As2 Ir2 La1 (space group P4/nmm), inner-shell 3d electrons of La atoms, reference: fcc lanthanum, in space group 225 / r2SCAN meta-GGA / initial-state contribution to the core-level shift: -0.52 eV